First-principles data

Compound & Space group & Method & Result \\
\hline
ScNaP$_{2}$S$_{6}$ & Fdd2, #43 & r2SCAN meta-GGA & electron Fröhlich parameter α$_{e}$ 2.88; polaronic binding energy of a conduction electron 111 meV; average LO phonon energy 37 meV \\
SmOCl & P4/nmm & r2SCAN meta-GGA & electron Fröhlich parameter α$_{e}$ 2.29; polaronic binding energy of a conduction electron 103 meV; conduction-band polaron mass 0.81 m₀; average LO phonon energy 43 meV \\
calcium bismuth oxide (CaBi$_{2}$O$_{4}$) & C2/c, #15 & r2SCAN meta-GGA & electron Fröhlich parameter α$_{e}$ 2.63; polaronic binding energy of a conduction electron 133 meV; conduction-band polaron mass 1.6 m₀; average LO phonon energy 49 meV \\
NaSn2(PO4)3 & R-3 & r2SCAN meta-GGA & electron Fröhlich parameter α$_{e}$ 2.62; polaronic binding energy of a conduction electron 170 meV; conduction-band polaron mass 0.87 m₀; average LO phonon energy 63 meV \\
Cu2GeO3 & Cc & r2SCAN meta-GGA & electron Fröhlich parameter α$_{e}$ 1.30; polaronic binding energy of a conduction electron 51 meV; conduction-band polaron mass 0.89 m₀; Fröhlich α (holes) 3.69; E$_{b}$ (hole polaron) 148 meV; average LO phonon energy 39 meV \\
Tm(SeO3)F & P21/c & r2SCAN meta-GGA & electron Fröhlich parameter α$_{e}$ 4.21; polaronic binding energy of a conduction electron 231 meV; conduction-band polaron mass 4.9 m₀; Fröhlich α (holes) 5.83; average LO phonon energy 52 meV \\
BaAg2Te2 & Pnma & r²SCAN+rVV10 and r²SCAN & electron Fröhlich parameter α$_{e}$ 0.837; polaronic binding energy of a conduction electron 12 meV; conduction-band polaron mass 0.35 m₀; Fröhlich α (holes) 1.07; E$_{b}$ (hole polaron) 16 meV; polaron-renormalized hole effective mass 0.53 m₀ \\
X2-Sc2SiO5 & C2/c & r2SCAN meta-GGA & electron Fröhlich parameter α$_{e}$ 5.88; average LO phonon energy 76 meV \\
SrGe$_{3}$Se$_{4}$ & Pm, #6 & r²SCAN+rVV10 and r²SCAN & electron Fröhlich parameter α$_{e}$ 0.779; polaronic binding energy of a conduction electron 14 meV; conduction-band polaron mass 0.35 m₀; Fröhlich α (holes) 0.872; E$_{b}$ (hole polaron) 16 meV; polaron-renormalized hole effective mass 0.46 m₀ \\
davanite (K2TiSi6O15) & - & r2SCAN meta-GGA & electron Fröhlich parameter α$_{e}$ 16.3; Fröhlich α (holes) 9.04; average LO phonon energy 65 meV \\
calcium phosphide (Ca$_{5}$P$_{8}$) & C2/m, #12 & r2SCAN meta-GGA & electron Fröhlich parameter α$_{e}$ 0.883; polaronic binding energy of a conduction electron 30 meV; conduction-band polaron mass 0.60 m₀; Fröhlich α (holes) 0.988; E$_{b}$ (hole polaron) 34 meV; polaron-renormalized hole effective mass 0.82 m₀ \\
perovskite ErLaO$_{3}$ & - & r2SCAN meta-GGA & electron Fröhlich parameter α$_{e}$ 5.41; polaronic binding energy of a conduction electron 341 meV; average LO phonon energy 58 meV \\
SrCu2O2 & I41/amd & r2SCAN meta-GGA & electron Fröhlich parameter α$_{e}$ 1.37; polaronic binding energy of a conduction electron 43 meV; conduction-band polaron mass 0.47 m₀; Fröhlich α (holes) 2.62; E$_{b}$ (hole polaron) 85 meV \\
ilmenite-type SnMgO$_{3}$ & - & r2SCAN meta-GGA & electron Fröhlich parameter α$_{e}$ 1.36; polaronic binding energy of a conduction electron 108 meV; conduction-band polaron mass 0.41 m₀; Fröhlich α (holes) 3.85; E$_{b}$ (hole polaron) 316 meV \\
sodium strontium tantalum oxide (NaSr$_{3}$TaO$_{6}$) & R$\bar{3}$c, #167 & r2SCAN meta-GGA & electron Fröhlich parameter α$_{e}$ 3.39; polaronic binding energy of a conduction electron 232 meV; conduction-band polaron mass 2.5 m₀; average LO phonon energy 65 meV \\
barium aluminum nitride (Ba$_{3}$Al$_{2}$N$_{4}$) & Pnna, #52 & r2SCAN meta-GGA & electron Fröhlich parameter α$_{e}$ 2.04; polaronic binding energy of a conduction electron 80 meV; conduction-band polaron mass 0.85 m₀; average LO phonon energy 38 meV \\
gold gallium telluride (AuGaTe) & P2$_{1}$/c, #14 & r²SCAN+rVV10 and r²SCAN & electron Fröhlich parameter α$_{e}$ 0.149; polaronic binding energy of a conduction electron 2.7 meV; conduction-band polaron mass 0.14 m₀; Fröhlich α (holes) 0.220; E$_{b}$ (hole polaron) 3.9 meV; polaron-renormalized hole effective mass 0.25 m₀ \\
ErBi2O4Cl & P4/mmm & r2SCAN meta-GGA & electron Fröhlich parameter α$_{e}$ 1.45; polaronic binding energy of a conduction electron 70 meV; conduction-band polaron mass 0.37 m₀; Fröhlich α (holes) 2.86; E$_{b}$ (hole polaron) 142 meV; polaron-renormalized hole effective mass 2.0 m₀ \\
magnesium palladium platinum oxide (MgPdPt$_{2}$O$_{6}$) & Cmmm, #65 & r2SCAN meta-GGA & electron Fröhlich parameter α$_{e}$ 0.931; polaronic binding energy of a conduction electron 42 meV; Fröhlich α (holes) 1.07; E$_{b}$ (hole polaron) 47 meV; average LO phonon energy 45 meV \\
lanthanum copper tin sulfide (La$_{3}$CuSnS$_{7}$) & P6$_{3}$, #173 & r2SCAN meta-GGA & electron Fröhlich parameter α$_{e}$ 1.98; polaronic binding energy of a conduction electron 61 meV; conduction-band polaron mass 1.7 m₀; Fröhlich α (holes) 2.42; E$_{b}$ (hole polaron) 73 meV; polaron-renormalized hole effective mass 2.4 m₀ \\
Ca2(CN2)F2 & P-3m1 & r2SCAN meta-GGA & electron Fröhlich parameter α$_{e}$ 3.03; polaronic binding energy of a conduction electron 184 meV; conduction-band polaron mass 1.3 m₀; Fröhlich α (holes) 10.2; average LO phonon energy 58 meV \\
potassium gold antimonide (K$_{2}$AuSb) & Cmcm, #63 & r²SCAN+rVV10 and r²SCAN & electron Fröhlich parameter α$_{e}$ 1.25; polaronic binding energy of a conduction electron 17 meV; conduction-band polaron mass 0.42 m₀; Fröhlich α (holes) 2.17; E$_{b}$ (hole polaron) 29 meV; polaron-renormalized hole effective mass 1.8 m₀ \\
Al$_{2}$MgTe$_{3}$Se & P1, #1 & r²SCAN+rVV10 and r²SCAN & electron Fröhlich parameter α$_{e}$ 0.606; polaronic binding energy of a conduction electron 22 meV; conduction-band polaron mass 0.48 m₀; average LO phonon energy 36 meV \\
CuBr-IV & P4/nmm & r²SCAN+rVV10 and r²SCAN & electron Fröhlich parameter α$_{e}$ 1.60; polaronic binding energy of a conduction electron 23 meV; conduction-band polaron mass 0.35 m₀; Fröhlich α (holes) 3.60; E$_{b}$ (hole polaron) 53 meV; polaron-renormalized hole effective mass 3.4 m₀ \\